Calculated properties

crystal & symmetry & system & functional & longest In–X distance (X = first-shell neighbor) [angstrom] & mean lateral strain ε$_{lat}$ [%] \\
\hline
Sr$_7$In$_3$O$_2$ & Cmmm & -2% axial strain in the [100] direction & DFT-r2SCAN & 3.838 & 0.566 \\